First-principles data

* HgTe (P3221): r2SCAN+D4 net magnetic moment 0.00 μB per formula unit
* SmThN2 (R-3m, no. 166): DFT-r2SCAN (remark: 4f moments left out) total magnetic moment 0.00 μB/formula unit
* MnNi5Pd2 (I4/mmm, no. 139): BEEF-vdW (remark: another spin order may be lower) total moment μ_tot 6.62 μB per formula unit
* FeMoO4 (P-1): r2SCAN+U total moment μ_tot 0.00 μB per formula unit